## TbNiGa₂ (space group Cmcm, orthorhombic)
DFT-r2SCAN results
remark: metallic, and in good metals electrons carry most of the heat
Pugh ratio (K/G): 1.89
longitudinal wave velocity: 4.46 km/s
transverse speed of sound: 2.48 km/s
average sound speed v_avg: 2.77 km/s
θ_D: 319 K
minimum lattice thermal conductivity: 0.79 W m-1 K-1